Simulation summary

Formula & Space group & Case & Functional & Electronic heat capacity coefficient [mJ/(mol K²)] \\
\hline
Sc1 Si4 V2 & I4/mmm, No. 139 & P = 8 GPa & PBEsol+DMFT & 12.292 \\
Al1 Cu5 Ni1 Ru1 & Pmm2, No. 25 & P = 4 GPa & PBEsol+DMFT & 20.256 \\
C4 N1 V5 & R3̄m, No. 166 & - & PBEsol+DMFT & 21.43 \\
Co2Ag3Al3 & Cm & - & PBEsol+DMFT & 22.400 \\
Ba1 Ni1 P2 V1 & I4̄m2, No. 119 & (001) plane strained biaxially by +2% & PBEsol+DMFT & 25.570 \\
C1 Ca2 Co2 Si1 & C2/m, No. 12 & - & PBEsol+DMFT & 4.116 \\
C2 Co1 Sc1 & Amm2, No. 38 & - & PBEsol+DMFT & 4.780 \\
Cr1 Fe3 Ti4 & P4/mmm, No. 123 & - & PBEsol+DMFT & 15.344 \\